Q: What does DFT (r2SCAN) give for Ca4Bi3Sb in Pm-3m (wavelength: 550, thickness: 10)?
A: The yellowness b* is 18, the chroma C* is 35, the share of sunlight that a flat surface absorbs is 55 %, the share of daylight that a film 10 nm thick passes is 70 % and the width of the hyperbolic range of photon energy is 0.00 eV.

Task: estimate the DFT-PBEsol result for CaMgCd in Imma (wavelength: 300, thickness: 10).
Answer: yellowness b* 20, chroma C* 20, share of sunlight that a flat surface absorbs 23 %, transmittance of daylight through a film 10 nm thick 50 %, width of the hyperbolic range of photon energy 0.00 eV and contrast of the reflectance between polarisations at 300 nm 4 points

Task: estimate the DFT-PBEsol result for ZnAuY in Pnma (wavelength: 633, thickness: 10).
Answer: yellowness b* 8, chroma C* 10, share of sunlight that a flat surface absorbs 35 %, transmittance of daylight through a film 10 nm thick 38 %, width of the hyperbolic range of photon energy 0.00 eV and contrast of the reflectance between polarisations at 633 nm 8 points

Q: What does DFT-PBEsol give for Au2MgSc in Fm-3m (wavelength: 633, thickness: 10)?
A: The yellowness b* is 12, the chroma C* is 12, the share of sunlight that a flat surface absorbs is 30 %, the transmittance of daylight through a film 10 nm thick is 47 %, the width of the hyperbolic range of photon energy is 0.00 eV and the contrast of the reflectance between polarisations at 633 nm is 0 points.

Task: estimate the DFT-PBE result for BeCu2Zr in Fm-3m (wavelength: 633, thickness: 10).
Answer: yellowness b* -3, chroma C* 6, share of sunlight that a flat surface absorbs 48 %, share of daylight that a film 10 nm thick passes 38 % and width of the hyperbolic range of photon energy 0.00 eV

Q: What does DFT (r2SCAN) give for In3Nb2MoS6 in P-62m (wavelength: 633, thickness: 10)?
A: The yellowness b* is -6, the chroma C* is 6, the share of sunlight that a flat surface absorbs is 53 %, the transmittance of daylight through a film 10 nm thick is 37 %, the width of the hyperbolic range of photon energy is 0.12 eV and the contrast of the reflectance between polarisations at 633 nm is 2 points.

Task: estimate the r2SCAN+rVV10 result for Li3SrGeN2 in P21/m (wavelength: 633, thickness: 10).
Answer: yellowness b* 2, chroma C* 14, share of sunlight that a flat surface absorbs 64 %, share of daylight that a film 10 nm thick passes 81 % and width of the hyperbolic range of photon energy 1.69 eV

Q: What does DFT-PBEsol give for AlZn in P63/mmc (wavelength: 633, thickness: 10)?
A: The yellowness b* is 0.00, the chroma C* is 1, the share of sunlight that a flat surface absorbs is 11 %, the transmittance of daylight through a film 10 nm thick is 9 %, the width of the hyperbolic range of photon energy is 0.00 eV and the contrast of the reflectance between polarisations at 633 nm is 1 points.

Task: estimate the DFT (r2SCAN) result for BiCaI in P21/m (wavelength: 633, thickness: 10).
Answer: yellowness b* 26, chroma C* 27, share of sunlight that a flat surface absorbs 45 %, transmittance of daylight through a film 10 nm thick 76 %, width of the hyperbolic range of photon energy 1.57 eV and contrast of the reflectance between polarisations at 633 nm 55 points

Q: What does DFT-PBEsol give for germanium antimonide (GeSb) in Fm-3m (wavelength: 532, thickness: 10)?
A: The yellowness b* is 0.00, the chroma C* is 0.00, the share of sunlight that a flat surface absorbs is 7 %, the transmittance of daylight through a film 10 nm thick is 16 %, the width of the hyperbolic range of photon energy is 0.00 eV and the contrast of the reflectance between polarisations at 532 nm is 0 points.

Q: What does DFT-PBE give for RbSrBi2O6 in Fm-3m (wavelength: 633, thickness: 10)?
A: The yellowness b* is -4, the chroma C* is 4, the share of sunlight that a flat surface absorbs is 66 %, the share of daylight that a film 10 nm thick passes is 78 % and the width of the hyperbolic range of photon energy is 0.00 eV.

Task: estimate the DFT-PBEsol result for LiMgIn2 in I4/mmm (wavelength: 250, thickness: 10).
Answer: yellowness b* -1, chroma C* 2, share of sunlight that a flat surface absorbs 19 %, transmittance of daylight through a film 10 nm thick 25 %, width of the hyperbolic range of photon energy 0.00 eV and contrast of the reflectance between polarisations at 250 nm 6 points